formula, symmetry, theory, compression modulus [GPa]
Rb₂K₂LiAgAs₂, P1̄, MACE-MPA-0 (machine-learned potential), 18
Ra₅V₃O₁₂F, P6₃/m, r2SCAN+rVV10, 65
Y8Ge3Se3S, R-3m, r2SCAN+rVV10, 73
Na₅LaMo₄O₁₆ (sodium lanthanum molybdenum oxide), I4₁/a, r²SCAN, 51
Pd-Al-In compound Pd₆AlIn, Fm3̄m, GGA-PBEsol, 182
RbAuTe₂ (rubidium gold telluride), P4/mbm, r2SCAN+rVV10, 22
ReGe2, I4/mmm, r²SCAN, 186
ZrNiAl, P-62c, r²SCAN, 148
Sr2GaGe, P21/m, r²SCAN, 38
Pd₅S₂ (palladium sulfide), C2/c, r2SCAN+rVV10, 146
Mg₆SnPbNF, F4̄3m, GGA-PBEsol, 61
Sr-Sc-Mg-Pt compound SrScMgPt₂, I4̄m2, r²SCAN, 82